Calculated properties

Q: What does r2SCAN meta-GGA give for Ti$_3$TcO$_8$ (titanium technetium oxide) (C222, #21)?
A: The bulk elastic modulus is 190 GPa.

Q: What does r2SCAN + SOC give for electrons as charge carriers in CdGaAsS (R3m, #160)?
A: The maximum power factor per unit relaxation time (PF/τ) for Seebeck magnitudes ≥ 100 μV/K at 900 K is 5.5 ×10¹⁰ W/(m K² s).

Task: estimate the r2SCAN meta-GGA result for ZrCoGe (zirconium cobalt germanide) (P4/nmm, #129).
Answer: bulk elastic modulus 131 GPa

Q: What does r2SCAN meta-GGA give for Sm$_3$CuSnS$_7$ (samarium copper tin sulfide) (P6$_3$, #173) (remark: without LO-TO splitting)?
A: The ω$_{max}$(Γ) is 384 1/cm.